First-principles data

We ran DFT-r2SCAN on Mn5V3Ti4 (No. 38) and found that its E_above_hull is 24 meV per atom, its E_coh per atom is 4.21 eV/atom, its total DOS at the Fermi energy is 0.48 per eV per atom, its bare linear specific-heat coefficient γb is 13.7 mJ/(mol K²) and its calculated density is 6.04 g/cm3. We ran DFT-r2SCAN on Zr (No. 166) and found that its E_above_hull is 43 meV per atom, its E_coh per atom is 5.65 eV/atom, its total DOS at the Fermi energy is 1.02 per eV per atom, its bare linear specific-heat coefficient γb is 2.40 mJ/(mol K²) and its calculated density is 6.43 g/cm3. Experiment gives Zr (P63/mmc) a Sommerfeld coefficient of 2.8 mJ/(mol K²) (normal state, high-purity sample, low-temperature calorimetry). Experiment gives Zr (hcp, P63/mmc) a cohesive energy of 146 kcal/mol (heat of sublimation) and a density of 6.49 g/cm³ (298 K). When GaCu2Sc2 (No. 127) is calculated with DFT-r2SCAN, the E_above_hull is 47 meV per atom, the E_coh per atom is 4.13 eV/atom, the total DOS at the Fermi energy is 0.70 per eV per atom, the bare linear specific-heat coefficient γb is 8.20 mJ/(mol K²) and the calculated density is 5.68 g/cm3. When In3BiSe (P21/m) is calculated with r2SCAN+rVV10, the E_above_hull is 61 meV per atom, the E_coh per atom is 2.85 eV/atom, the total DOS at the Fermi energy is 0.013 per eV per atom, the bare linear specific-heat coefficient γb is 0.15 mJ/(mol K²), the calculated density is 7.01 g/cm3 and the formation energy with SOC is -0.207 eV/atom. We ran DFT-r2SCAN on Ga5La (No. 139) and found that its E_above_hull is 11 meV per atom, its E_coh per atom is 3.49 eV/atom, its total DOS at the Fermi energy is 0.24 per eV per atom, its bare linear specific-heat coefficient γb is 3.30 mJ/(mol K²) and its calculated density is 6.62 g/cm3. When Al3Fe2Ca (No. 123) (in the CaRu2Al3 lattice) is calculated with PBEsol+DMFT, the electronic heat capacity coefficient is 53.904 mJ/(mol K²). We ran PBEsol+DMFT on Pd4S (No. 114) (-1% axial strain in the [110] direction) and found that its electronic heat capacity coefficient is 6.305 mJ/(mol K²). When Zr3TiAl8 (R3m) is calculated with DFT-r2SCAN, the E_above_hull is 28 meV per atom, the E_coh per atom is 4.75 eV/atom, the total DOS at the Fermi energy is 0.21 per eV per atom, the bare linear specific-heat coefficient γb is 5.9 mJ/(mol K²) and the calculated density is 4.33 g/cm3. We ran DFT-r2SCAN on Co3Fe (No. 123) and found that its Cv(50 K) is 11.6 J/(mol K), its Cv(100 K) is 47.6 J/(mol K), its Cv(200 K) is 80.8 J/(mol K), its Cv(298 K) is 90.4 J/(mol K), its Cv(600 K) is 97.2 J/(mol K) and its Cv(1000 K) is 98.8 J/(mol K). When Sn2IrNi (No. 164) is calculated with DFT-r2SCAN, the E_above_hull is 15 meV per atom, the E_coh per atom is 4.82 eV/atom, the total DOS at the Fermi energy is 0.43 per eV per atom, the bare linear specific-heat coefficient γb is 4.00 mJ/(mol K²), the calculated density is 11.07 g/cm3 and the formation energy with SOC is -0.235 eV/atom. When Sn2Ir2Ca2B (No. 12) is calculated with DFT-r2SCAN, the E_above_hull is 38 meV per atom, the E_coh per atom is 5.11 eV/atom, the total DOS at the Fermi energy is 0.31 per eV per atom, the bare linear specific-heat coefficient γb is 5.11 mJ/(mol K²), the calculated density is 7.90 g/cm3 and the formation energy with SOC is -0.654 eV/atom. When CoTa (No. 221) is calculated with PBEsol+DMFT (remark: not the ground state), the electronic heat capacity coefficient is 15.676 mJ/(mol K²). When TiVSi (I4/mmm) is calculated with DFT-r2SCAN, the E_above_hull is 9 meV per atom, the E_coh per atom is 5.38 eV/atom, the total DOS at the Fermi energy is 0.50 per eV per atom, the bare linear specific-heat coefficient γb is 3.51 mJ/(mol K²) and the calculated density is 4.88 g/cm3. We ran PBEsol+DMFT on LiNiI4 (P2/m) and found that its electronic heat capacity coefficient is 19.176 mJ/(mol K²). When a (110)-oriented Rh2ZrSc surface (No. 225) (d_slab = 4.6 Å) is calculated with PBEsol+DMFT, the electronic heat capacity coefficient is 8.928 mJ/(mol K²). When IrCoLuGe2 (No. 119) is calculated with PBEsol+DMFT, the electronic heat capacity coefficient is 6.050 mJ/(mol K²). We ran DFT-r2SCAN on Ga3Dy (No. 221) and found that its E_above_hull is 33 meV per atom, its total DOS at the Fermi energy is 0.42 per eV per atom, its bare linear specific-heat coefficient γb is 3.96 mJ/(mol K²) and its calculated density is 8.15 g/cm3. When Hf6BBi2 (No. 189) is calculated with DFT-r2SCAN, the E_above_hull is 0.0 meV per atom, the E_coh per atom is 5.76 eV/atom, the total DOS at the Fermi energy is 0.29 per eV per atom, the bare linear specific-heat coefficient γb is 6.21 mJ/(mol K²), the calculated density is 13.46 g/cm3 and the formation energy with SOC is -0.304 eV/atom. When FePdS2 (P-6m2) is calculated with PBEsol+DMFT, the electronic heat capacity coefficient is 20.924 mJ/(mol K²). We ran DFT-r2SCAN on Fe3Pt5 (Cmmm) and found that its E_above_hull is 1 meV per atom, its E_coh per atom is 5.62 eV/atom, its total DOS at the Fermi energy is 0.42 per eV per atom, its bare linear specific-heat coefficient γb is 7.92 mJ/(mol K²), its calculated density is 16.57 g/cm3 and its formation energy with SOC is -0.299 eV/atom. We ran DFT-r2SCAN on AuPt3Ba4 (No. 25) and found that its E_above_hull is 22 meV per atom, its E_coh per atom is 4.42 eV/atom, its total DOS at the Fermi energy is 0.31 per eV per atom, its bare linear specific-heat coefficient γb is 5.84 mJ/(mol K²), its calculated density is 9.05 g/cm3 and its formation energy with SOC is -0.790 eV/atom. We ran PBEsol+DMFT on ZnRhHf2 (No. 123) and found that its electronic heat capacity coefficient is 5.092 mJ/(mol K²). When AlCo2Pr2 (No. 15) is calculated with DFT-r2SCAN, the E_above_hull is 105 meV per atom, the total DOS at the Fermi energy is 0.74 per eV per atom, the bare linear specific-heat coefficient γb is 8.70 mJ/(mol K²), the calculated density is 6.84 g/cm3 and the total moment (4f moments not included) is 0.00 μB per formula unit. We ran r2SCAN+rVV10 on amorphous Bi2O3-doped Ta2O5 (24 mol% Bi2O3) (remark: a learned potential made the glass) and found that its vibrational entropy at 300 K is 2.68 k_B per atom and its zero point energy EZP is 67.4 meV per atom. When Ce3TlRb3S8 (No. 166) is calculated with r2SCAN+rVV10, the E_above_hull is 65 meV per atom, the E_coh per atom is 4.54 eV/atom, the total DOS at the Fermi energy is 1.07 per eV per atom, the bare linear specific-heat coefficient γb is 37.8 mJ/(mol K²), the calculated density is 4.19 g/cm3 and the formation energy with SOC is -1.706 eV/atom. We ran DFT-r2SCAN on Ca2Cu4GeSi (P-3m1) and found that its E_above_hull is 54 meV per atom, its E_coh per atom is 3.86 eV/atom, its total DOS at the Fermi energy is 0.30 per eV per atom, its bare linear specific-heat coefficient γb is 5.68 mJ/(mol K²) and its calculated density is 5.00 g/cm3. We ran PBEsol+DMFT on Mn2AlSi (P4/mmm) and found that its electronic heat capacity coefficient is 31.348 mJ/(mol K²). We ran DFT-r2SCAN on CuCNSe (No. 160) and found that its minimum optical phonon frequency ω_min at the Γ point (imaginary modes negative) is 111.9 cm^-1, its isotropically averaged linear thermal expansion coefficient (TEC) at 300 K is 10.06 ppm/°C, its α⊥c(300 K) is 18.89 ppm/°C, its αc at 300 K is -7.592 ppm/°C, its macroscopic Grüneisen parameter at 300 K is 0.683 and its heat capacity Cp at 300 K is 81.64 J/(mol K). When K4FrH5 (No. 12) is calculated with r2SCAN+rVV10, the lattice vibrational entropy at 50 K is 55 J/(mol K), the lattice vibrational entropy at 100 K is 122 J/(mol K), the lattice vibrational entropy at 200 K is 214 J/(mol K), the lattice vibrational entropy at 298 K is 283 J/(mol K), the lattice vibrational entropy at 600 K is 431 J/(mol K) and the lattice vibrational entropy at 1000 K is 552 J/(mol K). When BaV2SnO6 (P4/mmm) is calculated with PBEsol+DMFT, the electronic heat capacity coefficient is 17.42 mJ/(mol K²). When a-Hf0.85Sc0.15OxNy (N/(N+O) = 0.5) is calculated with r2SCAN+rVV10 (remark: a learned potential made the glass), the vibrational entropy at 300 K is 2.47 k_B per atom and the zero point energy EZP is 67.7 meV per atom. We ran DFT-r2SCAN on Au3Ag5Ba2 (No. 72) and found that its E_above_hull is 59 meV per atom, its E_coh per atom is 3.23 eV/atom, its total DOS at the Fermi energy is 0.26 per eV per atom, its bare linear specific-heat coefficient γb is 6.1 mJ/(mol K²), its calculated density is 9.52 g/cm3 and its formation energy with SOC is -0.354 eV/atom.